DFT results

Formula & Symmetry & Functional & Reflectance at a wavelength of 450 nm [%] & Reflectance at a wavelength of 550 nm [%] & Reflectance at a wavelength of 633 nm [%] & Reflectance at a wavelength of 650 nm [%] \\
\hline
Y$_{6}$MgAg$_{5}$ & Immm & DFT-r2SCAN & 38 & 45 & 49 & 50 \\
Zr$_{2}$CuIn$_{3}$ & Cm & DFT-r2SCAN & 47 & 45 & 47 & 47 \\
Ca$_{3}$CuIn$_{3}$Si$_{2}$ & P$\bar{6}$2m & DFT-r2SCAN & 55 & 62 & 58 & 56 \\
Zr$_{6}$RuIr & I4/mmm & DFT-r2SCAN & 55 & 58 & 58 & 58 \\
Sc4Ir2Zn & R-3m & DFT-r2SCAN & 38 & 42 & 47 & 47 \\
ScPd5Ga & P4/mmm & DFT-r2SCAN & 60 & 57 & 54 & 53 \\
Au$_{8}$AlGe$_{2}$ & Immm & DFT-r2SCAN & 66 & 70 & 69 & 70 \\
Pd$_{5}$Bi$_{6}$ & Immm & DFT-r2SCAN & 52 & 56 & 64 & 65 \\
Y$_{2}$Ru$_{5}$InSi$_{2}$ & P4/mbm & DFT-r2SCAN & 48 & 43 & 42 & 42 \\
Y$_{3}$PdPt$_{2}$InSn$_{2}$ & Amm2 & DFT-r2SCAN & 47 & 49 & 53 & 54 \\
Ta$_{3}$In & P4/mmm & DFT-r2SCAN & 52 & 49 & 54 & 55 \\
ordered Sr$_{2}$Mg$_{0.5}$Zn$_{0.5}$ & P4/mmm & DFT-r2SCAN & 47 & 63 & 71 & 71 \\